Simulation summary

Sr3Cr2O8 [R-3m] (ε_[0001] = +1.5%, uniaxial) was studied in DFT-r2SCAN, where its near-Fermi-level density of states (DOS, window half-width ≈ 0.4 eV) equals 0.380 states/eV per atom, its spin polarization P close to the Fermi level equals 100 %, its maximum site-projected spin moment equals 1.002 μB, its strain-induced change in total energy equals 1.447 meV atom⁻¹ and its uniaxial normal stress (compression negative) equals 2.320 GPa.

Nb substituting for Ti in Ti2Rh [I4/mmm] (10% Nb) was studied in DFT-r2SCAN, where its near-Fermi-level density of states (DOS, window half-width ≈ 0.4 eV) equals 0.564 states/eV per atom.

Within LDA+U, BaSrCuO2F2 [Cmcm] is found to have a near-Fermi-level density of states (DOS, window half-width ≈ 0.4 eV) of 0.154 states/eV per atom.

Pd8In2Bi [P4/mmm] was studied in vdW-DF2, where its near-Fermi-level density of states (DOS, window half-width ≈ 0.4 eV) equals 0.428 states/eV per atom.